{"compound": "Ag2HgGeTe2S2", "space_group": "C2", "method": "r2SCAN+rVV10 and r2SCAN", "remark": "signs depend on the cell's orientation", "piezoelectric coefficient d14 [pC/N]": 8.4, "piezoelectric coefficient d16 [pC/N]": -17.6, "piezoelectric coefficient d21 [pC/N]": -3.1, "piezoelectric coefficient d22 [pC/N]": -2.3, "piezoelectric coefficient d23 [pC/N]": 5.4, "piezoelectric coefficient d25 [pC/N]": 13.1}
{"compound": "Mn3O2F4", "space_group": "C2", "method": "r2SCAN+U", "DOS effective mass md* of the conduction band [m_0]": 2.1, "conduction-band effective DOS at 300 K [per cm³]": 7.4e+19, "separation between the lowest conduction band and the next one of the same spin [eV]": 0.03, "energy of the opposite-spin conduction band minimum above the CBM [eV]": 2.69, "hole mass [m_0]": 1.8, "mdh* [m_0]": 3.4}
{"compound": "MgHf2C", "space_group": "R-3m", "method": "DFT-HSE06", "DOS within ~0.2 eV of EF [states/eV per atom]": 0.359, "⟨vF⟩ [10⁵ m/s]": 4.526}
{"compound": "trigonal Te(10-10) on top of cubic AlAs(100)", "method": "r2SCAN+rVV10 with HSE06 band edges", "valence-band offset (film minus the substrate) [eV]": 0.95, "conduction-band offset (film minus the substrate) [eV]": -0.62}
{"compound": "Co2Mn3Cr3O16", "space_group": "Cm", "method": "r2SCAN+U", "resistivity × MFP, worst axis [×10⁻¹⁶ Ω m²]": 364, "transport spin polarisation [%]": 100}
{"compound": "TbErAg2S4", "space_group": "Cmm2", "method": "DFT-r2SCAN", "heat of formation [eV atom⁻¹]": -1.6}
{"compound": "K2BaV2(PO4)4", "space_group": "P-1", "system": "element: Li", "method": "r2SCAN+U", "average binding energy per Li atom in the voids [eV]": 3.25, "average open-circuit voltage (OCV) for Li insertion [V]": 3.25, "ΔV/V0 on Li insertion [%]": 2.4, "E_hull of the Li-filled phase (that phase excluded from the hull) [meV per atom]": 1}
{"compound": "MgZrP2", "space_group": "R-3m", "method": "DFT-r2SCAN", "elastic constant C11 [GPa]": 179, "elastic constant C12 [GPa]": 50.4, "elastic constant C13 [GPa]": 59.4, "elastic constant C33 [GPa]": 150, "elastic constant C44 [GPa]": 49.8, "elastic constant C14 [GPa]": 10.0}
{"compound": "Mg0.125Ni0.875MoO4", "space_group": "P2/c", "system": "disordered solid solution", "method": "r2SCAN+U", "V/N [A^3/atom]": 11}
{"compound": "a-ZrO2", "system": "Co at an interstitial site, mean of the individual site values", "method": "DFT-HSE06", "remark": "this method failed its lab check; a learned potential made the glass", "(3+/2+) level relative to the valence band maximum [eV]": 1.35, "(3+/2+) level's depth below the conduction band minimum [eV]": 3.85, "(2+/+) level relative to the valence band maximum [eV]": 3.43, "(2+/+) level's depth below the conduction band minimum [eV]": 1.78}
{"compound": "dehydroxylated pyrophyllite (Al2Si4O11)", "space_group": "P-1", "system": "300 K", "method": "r2SCAN+rVV10", "median velocity of the phonons responsible for heat conduction [km s⁻¹]": 3.9}
{"compound": "Ta4Si2CN", "space_group": "P-3m1", "method": "DFT (LDA)", "DOS within ~0.2 eV of EF [states/eV per atom]": 0.361}
{"compound": "BeCd3S2Se2", "space_group": "R3m", "method": "DFT-PBEsol", "calculated minimum direct band gap [eV]": 0.813}
{"compound": "La2CoO4", "space_group": "I4/mmm", "method": "DFT-r2SCAN", "bulk modulus B [GPa]": 138}
{"compound": "CaPd3Si2", "space_group": "Imma", "method": "DFT-r2SCAN", "avg. Bader charge (Ca) [e]": 1.44, "avg. Bader charge (Pd) [e]": -0.72, "avg. Bader charge (Si) [e]": 0.37}
{"compound": "CrC", "space_group": "I41/amd", "system": "on the lattice of CrB", "method": "DFT-PBEsol", "remark": "doubtful: a control may not isolate what it is meant to, or may not be quite as described", "avg. NN distance rNN [Å]": 1.908, "average C-site bond length (2 nearest neighbors) [Å]": 1.979}
{"compound": "Sc6O5", "space_group": "C2/m", "method": "DFT-r2SCAN", "V/N [A^3/atom]": 12}
{"compound": "Ba3Ir2O9", "space_group": "R-3c", "system": "(10-14)-oriented surface", "method": "DFT-r2SCAN", "surface energy per unit area [J m-2]": 0.7}
{"compound": "RbSbO3", "space_group": "R-3", "method": "DFT-HSE06", "calculated bandgap energy [eV]": 4.5}
{"compound": "Sr2RhAg3Sn4", "space_group": "P-4m2", "method": "DFT-r2SCAN", "imaginary part of the dielectric constant due to interband transitions at 0.5 eV": 46, "imaginary part of the dielectric constant due to interband transitions at 0.75 eV": 49, "imaginary part of the dielectric constant due to interband transitions at 1 eV": 37, "imaginary part of the dielectric constant due to interband transitions at 1.25 eV": 21, "imaginary part of the dielectric constant due to interband transitions at 1.5 eV": 15, "imaginary part of the dielectric constant due to interband transitions at 2 eV": 7.7}
{"compound": "CaScMg6", "space_group": "P-6m2", "method": "DFT-r2SCAN", "principal component of the electric field gradient at the calcium site [×10²¹ V/m²]": 0.68, "Ca-site field-gradient asymmetry parameter": 0.00, "magnitude of the Ca quadrupole coupling constant [MHz]": 0.666, "highest Ca NQR frequency [MHz]": 0.143, "principal component of the electric field gradient at the scandium site [×10²¹ V/m²]": 1.48, "Sc-site field-gradient asymmetry parameter": 0.00}
{"compound": "Ba3Pd2Ag", "space_group": "R-3c", "method": "DFT-r2SCAN", "principal component of the electric field gradient at the barium site [×10²¹ V/m²]": 10.4, "Ba-site field-gradient asymmetry parameter": 0.30, "magnitude of the Ba quadrupole coupling constant [MHz]": 59.5, "highest Ba NQR frequency [MHz]": 30.2, "principal component of the electric field gradient at the palladium site [×10²¹ V/m²]": -14.3, "Pd-site field-gradient asymmetry parameter": 0.00}
{"compound": "PdCu4Ga", "space_group": "P-3m1", "method": "DFT-r2SCAN", "Ga 4p electron count per atom (filled states)": 2.8, "EF-referenced center of mass of the occupied Ga 4p partial DOS [eV]": -3.95}
{"compound": "Cs2ZnPH", "space_group": "P21/m", "method": "r2SCAN+rVV10", "Cs 5p electron count per atom (filled states)": 6.0, "mean energy of the filled cesium 5p states measured from the valence band edge [eV]": -9.21, "Zn 3d electron count per atom (filled states)": 10, "mean energy of the filled zinc 3d states measured from the valence band edge [eV]": -6.45, "P 3p electron count per atom (filled states)": 4.8, "mean energy of the filled phosphorus 3p states measured from the valence band edge [eV]": -0.82}